Calculations on trigonal Mg6Pd10Cu (space group P-31m, trigonal) with DFT (r2SCAN) yield an intraband plasma frequency of 4.81 eV, an rms electron group velocity at EF of 6.62 ×10⁵ m/s, a bulk resistivity × electron mean free path of 15.7 ×10⁻¹⁶ Ω m², a minimum plasma frequency of 4.48 eV, a max. plasma freq. of 4.96 eV and a product of resistivity and electron mean free path along the most favourable axis of 15.2 ×10⁻¹⁶ Ω m².
With DFT (r2SCAN), we obtain for alpha-dibarium diphosphate a ΔHf of -3.02 eV per atom.
With DFT (r2SCAN), we obtain for Mg2AgAl3 (space group R-3m) an intraband plasma frequency of 6.96 eV, an rms electron group velocity at EF of 9.45 ×10⁵ m/s, a bulk resistivity × electron mean free path of 10.2 ×10⁻¹⁶ Ω m², a minimum plasma frequency of 5.43 eV, a max. plasma freq. of 7.61 eV and a product of resistivity and electron mean free path along the most favourable axis of 8.71 ×10⁻¹⁶ Ω m².
With DFT (r2SCAN), we obtain for V2WGe6 (space group C222) an intraband plasma frequency of 1.81 eV, an rms electron group velocity at EF of 2.84 ×10⁵ m/s, a bulk resistivity × electron mean free path of 48.7 ×10⁻¹⁶ Ω m², a minimum plasma frequency of 1.70 eV, a max. plasma freq. of 1.91 eV and a product of resistivity and electron mean free path along the most favourable axis of 40.8 ×10⁻¹⁶ Ω m².
Calculations on monoclinic CaTcCl6 (space group C2/m, monoclinic) with r²SCAN+rVV10 yield an energy above the convex hull of 53 meV per atom, a cohesion energy of 3.74 eV per atom and a ρ of 2.46 g cm⁻³.
Calculations on epsilon1-tricopper germanide with DFT (r2SCAN) yield a modulus of rigidity (G) of 52 GPa and an elastic modulus (E) of 139 GPa.
With DFT (r2SCAN), we obtain for monoclinic Sc3Pd2Al4 (space group C2/m, monoclinic) a resistivity–mean free path product along the worst axis of 28.6 ×10⁻¹⁶ Ω m².
With rev-vdW-DF2, we obtain for monoclinic Zr2Sn3Se10 (space group C2/m, monoclinic) a volume per atom of 26.1 Å^3/atom.
With DFT (r2SCAN), we obtain for tetragonal Ni5SnSb (space group P4/mmm, tetragonal) an antimony 5s occupation number per atom of 1.6, an occupied Sb 5s band center relative to the Fermi level of -10.67 eV, an antimony 5p occupation number per atom of 3.7 and an occupied Sb 5p band center relative to the Fermi level of -4.43 eV.
Calculations on orthorhombic NbCo2B4 (space group Immm, orthorhombic) with DFT (r2SCAN) yield a niobium 4d density of states at the Fermi energy per eV per niobium atom of 0.35, a cobalt 3d density of states at the Fermi energy per eV per cobalt atom of 0.52 and a boron 2p density of states at the Fermi energy per eV per boron atom of 0.062.
Calculations on tetragonal MgAg6Au (space group P4/mmm, tetragonal) with DFT (r2SCAN) yield an abs. cross section per particle volume (small sphere in water, 400–700 nm) of 39 μm²/μm³ and an abs. cross section per particle volume (small sphere in water, 700–1350 nm) of 0.81 μm²/μm³.
Calculations on amorphous Si21.4B10.5Zr3.2O64.9 with r²SCAN+rVV10 (remark: a learned potential made the glass) yield a harmonic specific heat at 500 K of 0.936 kJ/(kg K) and a harmonic specific heat at 600 K of 1.00 kJ/(kg K).
Calculations on antisite Se on the S sublattice (Se_S) in monoclinic ordered SrSe0.25S0.75 (space group C2/m, monoclinic) (Wyckoff 2d, x = 0, y = 0.5, z = 0.5, most favourable chemical potentials for this defect) with r²SCAN+rVV10 with HSE06 band edges yield an E_form at the VBM (q = +1) of 0.00 eV and an E_form at the VBM (q = 0) of 0.01 eV.
With r²SCAN+rVV10, we obtain for amorphous Si31.3Mg3.1O65.6 (remark: a learned potential made the glass) a mass density of 2.318 g cm⁻³, an elastic modulus (E) of 73.527 GPa, an average cation coordination of 4.025, a mean bond length ⟨d⟩ of 1.656 Å and an energy of formation of -2.969 eV per atom.
With DFT (r2SCAN), we obtain for hexagonal YCuZn (space group P-62m, hexagonal) an intraband plasma frequency of 4.46 eV, an rms electron group velocity at EF of 5.02 ×10⁵ m/s, a bulk resistivity × electron mean free path of 13.3 ×10⁻¹⁶ Ω m², a minimum plasma frequency of 3.76 eV, a max. plasma freq. of 5.61 eV and a product of resistivity and electron mean free path along the most favourable axis of 7.73 ×10⁻¹⁶ Ω m².
Calculations on LaNbSe4 (space group P-1) with r²SCAN+rVV10 yield a volume per atom of 24.5 Å^3/atom.
Calculations on monoclinic BaSn2O3 (space group C2/c, monoclinic) with HSE06+SOC yield an intrinsic Seebeck coefficient at 900 K of -62 uV/K.
With DFT (r2SCAN), we obtain for hexagonal Y3NiSn5 (space group P-62m, hexagonal) a DOS at the Fermi level (SOC included) of 0.63 per eV per atom.
Calculations on tetragonal Zr2O3S (space group P4/nmm, tetragonal) (gap: HSE06) with Meep, on r²SCAN with the gap of HSE06 yield a reticle-induced offset in best focus between two pitches of 7.7 nm and a contrast for dense lines and spaces on the mask of 99.2 %.
With HSE12, we obtain for TiRhPdAg (space group Pmmm) a lowest optical phonon frequency at Γ (imaginary shown as negative) of 13.01 cm^-1.
Calculations on p-type conduction in triclinic C2H8NNaO6P2 (space group P-1, triclinic) with HSE06+SOC yield a maximum PF/τ at 300 K of 7.8 ×10¹⁰ W/(m K² s) and a maximum PF/τ at 600 K of 12 ×10¹⁰ W/(m K² s).
With DFT-PBEsol, we obtain for the (11-20) hexagonal Sc4InC2S surface (space group P-6m2, hexagonal) (t_film = 5.0 Å) a surface energy σ of 1.73 J m-2.
Calculations on orthorhombic LaY4Te6 (space group Cmcm, orthorhombic) with r²SCAN+rVV10 yield a DOS at the Fermi level (SOC included) of 0.38 per eV per atom.
Calculations on rhombohedral Y4Zn3In (space group R-3m, rhombohedral) (under biaxial strain of +2% in the (11-20) plane, other dimensions fixed) with SevenNet-l3i5 (machine-learned potential) yield an energy relative to the unstrained structure of 7.591 meV per atom and a direction-averaged in-plane stress σip (positive for tension) of 2.409 GPa.